First-principles data

As1 O6 P2 Tl1 (P21, monoclinic) / DFT (PBEsol) / formation energy -1.6 eV/atom
As1 Cr1 O5 (P21/c, monoclinic) / r²SCAN+U+rVV10 / Curie temperature 22 K / mean field temperature 30 K / Curie Weiss temperature 30 K / magnon bandwidth 25 meV / spin wave stiffness 48 meV Å² / exchange stiffness 0.25 pJ/m
Pd4 W1 (I4/m, tetragonal) / DFT (PBEsol) / elastic constant C33 334.6 GPa / elastic constant C44 133.0 GPa / Poisson's ratio (Hill average) 0.326 / longitudinal speed of sound in a polycrystal 5.179 km/s / transverse speed of sound in a polycrystal 2.629 km/s / elastic Debye temperature 359.6 K
amorphous 69ZnO·19WO3·12GeO2 / r²SCAN+rVV10 (remark: a learned potential made the glass; this method failed its lab check; its conductivities tend to be low) / Allen-Feldman thermal conductivity (100 K) 0.383 W/(m K) / Allen-Feldman thermal conductivity (150 K) 0.481 W/(m K) / Allen-Feldman thermal conductivity (200 K) 0.544 W/(m K) / Allen-Feldman thermal conductivity (250 K) 0.586 W/(m K) / Allen-Feldman thermal conductivity (400 K) 0.655 W/(m K) / Allen-Feldman thermal conductivity (500 K) 0.677 W/(m K)
monoclinic MoO2(010)/SnSe(100) [Pnma] / r²SCAN+rVV10 with HSE06 band edges (remark: this method failed a lab check: a barrier's change between two metals on one substrate) / electron barrier 1.01 eV / hole barrier -0.0239 eV
Fr4I3Cl (Cmmm) / r²SCAN+rVV10 shifted to the HSE06 gap / onset of direct absorption at 1 per μm 4.61 eV / calculated onset above band gap 0.12 eV / onset of direct absorption at 10 per μm 5.41 eV / direct absorption at 589 nm 0.00 per μm / efficiency of an ideal solar cell 0.5 μm thick by direct absorption 0.0 %
C54 TiGe2 / HSE06 hybrid DFT / density of states within about 0.2 eV of the Fermi level 0.256 states/eV per atom
Co3 V5 Y1 (P3m1, trigonal) / r2SCAN meta-GGA / volume 15 Å³/atom
Ba2 Ga1 Te1 (Cmcm, orthorhombic) / r²SCAN+rVV10 / mean Bader charge (Ba) 1.28 e / mean Bader charge (Ga) -1.15 e / mean Bader charge (Te) -1.42 e
Ce1 O4 Sr2 (Pbam, orthorhombic), (100) face, O termination above O and Sr / r2SCAN meta-GGA / filled surface states above valence top 0.23 eV / tensile surface stress averaged over directions -0.2 N/m
Br4 I2 K2 Pa1 (C2/m, monoclinic) / r²SCAN+rVV10 / field gradient Vzz (K) -0.28 ×10²¹ V/m² / field gradient's asymmetry (K) 0.47 / quadrupole coupling size (K) 0.410 MHz / highest NQR line (K) 0.212 MHz / field gradient Vzz (I) 8.43 ×10²¹ V/m² / field gradient's asymmetry (I) 0.10
kagome Fe3Sn2 (R-3m) / r2SCAN meta-GGA / field gradient Vzz (Fe) -3.39 ×10²¹ V/m² / field gradient's asymmetry (Fe) 0.36
Pd3 Pt1 Ta4 (Fmm2, orthorhombic) / r2SCAN meta-GGA / formation energy -0.3 eV/atom
In2CrTiF8 (P-1) / r²SCAN+U+rVV10 / shear modulus 23.5 GPa / Young's modulus 59.4 GPa / Poisson ratio 0.26 / density 4.66 g/cm³ / hydrostatic bulk modulus 41.4 GPa / universal anisotropy index 2.3
Ag1 Ca1 P1 (P-62m, hexagonal), point defect Er_Ca / HSE06 hybrid DFT (remark: 4f levels left out) / transition level above valence band (+1/0) 0.15 eV / transition level below conduction band (+1/0) 0.00 eV
Fe7Co (Im-3m) / r2SCAN meta-GGA (remark: without LO-TO splitting) / highest zone-center phonon frequency 314 cm-1
Mo2 V3 (R-3m, rhombohedral), -1.5% axial strain in the [0001] direction / r2SCAN meta-GGA / mean transverse strain 0.605 %
Ba3 Li1 O6 Os1 (R-3c, rhombohedral) / r2SCAN meta-GGA / mean electron effective mass 6.30 m_e
In1 N4 Sc3 (Pm-3m, cubic), under 6 GPa pressure / DFT (PBEsol) / volume 11 Å³/atom
F1 Mo1 O4 Sm1 (P21/c, monoclinic) / HSE06 hybrid DFT (remark: 4f moments left out) / net magnetic moment 0.0 μB/atom
TiNiSb (F-43m) / vdW-DF-cx / formation energy -0.5 eV/atom
Bi2 Sn1 Te4 (R-3m, rhombohedral), (10-17) face, a half-occupied layer of Bi2SnTe2 termination above Te / r²SCAN+rVV10 / outer atoms move out from slab middle (Te) 0.00 Å / outer atoms move out from slab middle (Bi) -0.34 Å / outer atoms move out from slab middle (Sn) -0.15 Å
Al1 F6 Rh1 (R-3, rhombohedral) / r2SCAN meta-GGA / mean on site force constant (Al) 357 N/m / mean on site force constant (Rh) 590 N/m / mean on site force constant (F) 180 N/m
Rb4Nd3SmSe8 (R-3m) / r²SCAN+rVV10 / energy above hull 1 meV/atom / density 5.05 g/cm³